Calculated properties

Tb3ONSe2 [C2/m], Se vacancy, site 4i at 0.37 0 0.53 | r2SCAN with HSE06 band edges (remark: further charges may be stable; 4f levels left out) | (2+/+) defect level above the top of the valence band 1.58 eV | (2+/+) defect level below the bottom of the conduction band 1.35 eV | (+/0) defect level above the top of the valence band 2.33 eV | (+/0) defect level below the bottom of the conduction band 0.61 eV
GaNbO4 [C2/m], Nb on Ga's site | DD-RSH-CAM | (−/2−) defect level above the top of the valence band 6.13 eV
ferroelectric orthorhombic HfO2, lanthanum dopant on a hafnium site complexed with an aluminum dopant on a hafnium site | PBE0 (remark: the host may rearrange around Al_Hf–La_Hf(0)) | (0/2−) defect level above the top of the valence band 1.98 eV
cubic perovskite Br3CsGe, germanium vacancy | r2SCAN+rVV10 with HSE06 band edges (remark: By its imaginary polar vibration the perfect crystal would distort at 0 K, and these numbers are for the undistorted form; Its formation energy is below zero at every Fermi level, so either the crystal takes up this defect in bulk, or a competing phase that would limit it isn't listed) | (0/−) defect level above the top of the valence band 0.00 eV | (0/−) defect level below the bottom of the conduction band 0.87 eV | (−/2−) defect level above the top of the valence band 0.00 eV | (−/2−) defect level below the bottom of the conduction band 0.87 eV
monoclinic Al2Cu2S3Se [C2], hydrogen interstitial | HSE06 | (+/−) defect level above the top of the valence band 1.13 eV | (+/−) defect level below the bottom of the conduction band 1.72 eV
α-quartz O2Si, silicon vacancy complexed with a sulfur dopant on an oxygen site | r²SCAN (remark: S_O–v_Si(-4) may not be converged) | (2−/4−) defect level above the top of the valence band 5.94 eV
diamond (C), substitutional tin dopant complexed with a substitutional magnesium dopant | HSE06 | (2+/+) defect level above the top of the valence band 0.05 eV | (2+/+) defect level below the bottom of the conduction band 5.25 eV | (+/0) defect level above the top of the valence band 0.78 eV | (+/0) defect level below the bottom of the conduction band 4.52 eV | (0/−) defect level above the top of the valence band 4.77 eV | (0/−) defect level below the bottom of the conduction band 0.53 eV
tetragonal Cd2P4SiSn [I-4], cadmium vacancy, Wyckoff position 2c at (0, 0.5, 0.25) | HSE06 | (−/2−) defect level above the top of the valence band 0.68 eV | (−/2−) defect level below the bottom of the conduction band 1.28 eV
orthorhombic O8RhSr4Ta [Cmmm], rhodium on the tantalum site | HSE06 (remark: further charges may be stable) | (0/−) defect level above the top of the valence band 0.48 eV | (0/−) defect level below the bottom of the conduction band 3.02 eV | (−/2−) defect level above the top of the valence band 1.15 eV | (−/2−) defect level below the bottom of the conduction band 2.34 eV | (2−/3−) defect level above the top of the valence band 3.33 eV | (2−/3−) defect level below the bottom of the conduction band 0.17 eV
cubic O6Sc3Y [Ia-3], oxygen vacancy | r2SCAN with HSE06 band edges (remark: further charges may be stable) | (2+/+) defect level above the top of the valence band 3.22 eV | (2+/+) defect level below the bottom of the conduction band 2.19 eV | (+/0) defect level above the top of the valence band 4.05 eV | (+/0) defect level below the bottom of the conduction band 1.36 eV
tetragonal GeO8Zr3 [I-42m], aluminum dopant on a germanium site | DD-RSH-CAM | (+/−) defect level above the top of the valence band 1.73 eV | (+/−) defect level below the bottom of the conduction band 5.02 eV
tetragonal AgGaS4Si [I-4], fluorine dopant on a sulfur site | r2SCAN with HSE06 band edges | (+/0) defect level above the top of the valence band 2.10 eV | (+/0) defect level below the bottom of the conduction band 1.46 eV | (0/−) defect level above the top of the valence band 2.32 eV | (0/−) defect level below the bottom of the conduction band 1.24 eV
non-crystalline O0.6667Hf0.1667Si0.1667, silver dopant on a hafnium site, site average | r²SCAN (remark: the same calculation in HSE06 failed its lab check; a learned potential made the glass) | (0/−) defect level above the top of the valence band 0.58 eV | (−/2−) defect level above the top of the valence band 1.33 eV | (2−/3−) defect level above the top of the valence band 1.66 eV | (0/2−) defect level above the top of the valence band 0.95 eV | (−/3−) defect level above the top of the valence band 1.49 eV
monoclinic AgAlSSe [Cc], nickel dopant on an aluminum site | r2SCAN with HSE06 band edges (remark: further charges may be stable) | (0/−) defect level above the top of the valence band 1.16 eV | (0/−) defect level below the bottom of the conduction band 1.52 eV
cubic Be3Se4Zn [P-43m], aluminum dopant on a zinc site | r2SCAN with HSE06 band edges | (+/−) defect level above the top of the valence band 3.39 eV | (+/−) defect level below the bottom of the conduction band 0.17 eV
orthorhombic OSn [Pmn2_1], copper interstitial | r2SCAN+rVV10 with HSE06 band edges (remark: further charges may be stable) | (+/0) defect level above the top of the valence band 2.04 eV | (+/0) defect level below the bottom of the conduction band 0.04 eV